Simulation summary

* ζ-Fe2N-type CV2: PET-OMAD-S (machine-learned potential) unit cell volume 127.3 Å³, number of atoms in the cell 12
* Hf2SnSe3Te3 (space group #156): r²SCAN+D3(BJ) unit cell volume (9 atoms) 258.1 Å³, volume per atom 28.68 Å³
* ZrNi5 (space group #65): r²SCAN+rVV10 volume of the conventional unit cell (Z = 2) 142.9 Å³
* Co8CN3 (space group #12): DFT (PBEsol) cell volume 211.9 Å³, number of atoms in the cell 24